With r²SCAN+rVV10 shifted to the HSE06 gap, we obtain for monoclinic Na₂Tb₂ZrSe₆ (space group C2/m, #12) a refractive index at long wavelengths of 2.53, an electronic permittivity of 6.42, a refractive index at 589 nm of 2.83, a birefringence at long wavelengths of 0.244, a birefringence at 589 nm of 0.388 and an onset of direct absorption at 1 per μm of 2.77 eV.
With PBEsol+D3(BJ), we obtain for RbLi2Bi (space group R-3m) (remark: doubtful: the gap is so narrow that the bands may be inverted) an electron effective mass of 0.09 m_e.